Simulation summary

| crystal | space group | method | result |
|---|---|---|---|
| trigonal LiAgMgS2 | #156 | r2SCAN | cell volume V (5 atoms) 87.65 Å³; volume per atom 17.53 Å³ |
| orthorhombic ZrSnO4 | #65 | MACE-MPA-0 (machine-learned potential) | volume of the conventional unit cell (12 atoms) 156.5 Å³; volume per atom 13.05 Å³ |
| trigonal CdCu7S5Se3 | #156 | SevenNet-0 (machine-learned potential) | unit cell volume (16 atoms) 315.6 Å³ |
| half-Heusler HoPdBi | - | PET-OMat-S (machine-learned potential) | volume of the unit cell 302.5 Å³; number of formula units Z 4 |